Task: estimate the DFT-r2SCAN result for a potassium-for-lithium substitution (site 2 of 2) in Föppl-structure LiO (1 out of 16) (remark: doubtful).
Answer: substitution energy 4.08 eV

Q: What does N12 give for a silicon-for-germanium substitution in Heusler Co2FeGe (1 out of 8) (remark: doubtful: it includes the strain energy of another functional's geometry)?
A: The substitution energy is -0.68 eV.

Q: What does PET-OMat-S (machine-learned potential) give for Ge substituting for Al (site 2 of 3) in FeAl6 in Cmcm (1 in 24)?
A: The substitution energy is 0.52 eV.

Task: estimate the DFT (LDA) result for a carbon-for-nitrogen substitution (next to 3 Ti and 3 V) in ZrTiVN3 (zirconium titanium vanadium nitride) in #156 (1 out of 12) (remark: doubtful: it includes the strain energy of another functional's geometry).
Answer: substitution energy 2.34 eV

Task: estimate the DFT-r2SCAN result for a nitrogen-for-phosphorus substitution (site 1 of 7) in AlGa7P7As in #8 (1 out of 14).
Answer: substitution energy 1.20 eV

Q: What does PET-OMat-S (machine-learned potential) give for a tantalum-for-zirconium substitution in Al2NiIr2MnZr2 in #115 (1 out of 8)?
A: The substitution energy is 0.17 eV.

Q: What does PET-OMat-S (machine-learned potential) give for a gold-for-platinum substitution in Zr-Pt-Cu compound Zr4PtCu in #123 (1 out of 4)?
A: The substitution energy is 0.97 eV.

Q: What does DFT-PBEsol give for an arsenic-for-rhodium substitution in Cr-Rh compound CrRh3 in #221 (1 out of 24)?
A: The substitution energy is -0.28 eV.

Task: estimate the r2SCAN+SOC result for an aluminum-for-germanium substitution (site 5 of 5) in ordered Ge2.5Si1.5C3 in #8 (1 out of 20) (remark: doubtful: it includes the strain energy of another functional's geometry).
Answer: substitution energy -0.60 eV

Q: What does SOGGA give for Ni substituting for Fe in FeAlGe in P42/mmc (1 in 8) (remark: doubtful: it includes the strain energy of another functional's geometry)?
A: The substitution energy is -0.20 eV.

Task: estimate the DFT-PBEsol result for Ta substituting for Zr (7-fold site) in Zr5Ge4 in P63/mcm (1 in 20).
Answer: substitution energy 1.12 eV

Q: What does DFT-r2SCAN give for a carbon-for-nitrogen substitution (4-fold site) in Hf4N5 (hafnium nitride) in #87 (1 out of 20)?
A: The substitution energy is 2.59 eV.